Formula, Space group, Functional, Result
chalcopyrite lithium selenogallate, -, MACE-MPA-0 (machine-learned potential), unit cell volume 387.0 Å³; number of formula units Z 4
La3S4, I-43d, r²SCAN, conventional cell volume 671.7 Å³; number of formula units Z 4
AgGa2Te3I, Cm, r²SCAN, unit-cell volume 468.9 Å³; number of formula units Z 2
Fe3Sn2, R-3m, GGA-PBEsol, "unit-cell volume (hexagonal axes, Z = 6) 463.6 Å³; volume per atom 15.45 Å³"
Sc3PdGa2AlGe2, Amm2, r²SCAN, volume of the unit cell (Z = 2) 313.4 Å³
ZrSeTe, P-3m1, rev-vdW-DF2, unit cell volume 166.0 Å³; number of formula units Z 2
Cr12AlGaGe2, Fm-3, GGA-PBEsol, unit cell volume 744.8 Å³; number of formula units Z 4; volume per atom 11.64 Å³
NbW3Ge2Si6, Cm, PET-MAD-S 1.6 (machine-learned potential), volume of the unit cell 336.8 Å³; number of formula units Z 2
TaVSe5, P-1, GGA-PBEsol, conventional cell volume 295.7 Å³; number of formula units Z 2
Cu8Ge3, C2/m, GGA-PBEsol, unit cell volume 273.0 Å³; number of atoms in the cell 22; volume per atom 12.41 Å³
clausthalite (lead(II) selenide), -, GGA-PBEsol, cell volume V (8 atoms) 227.4 Å³
CaAuLiGe2, I-4m2, PET-OMat-S (machine-learned potential), volume of the unit cell (10 atoms) 198.8 Å³